Computed values

Compound; Symmetry; Method; Result
α-GeSe; Pnma; LAK; "unit cell volume 221.6 Å³; number of atoms in the cell 8; volume per atom 27.70 Å³"
PtGa; Pm-3m; DFT-r2SCAN; "unit-cell volume 29.68 Å³; number of atoms in the cell 2"